Simulation summary

[PBEsol+SOC] RhNi2Co3 (space group P4/mmm): net magnetic moment μ = 1.18 Bohr magnetons per atom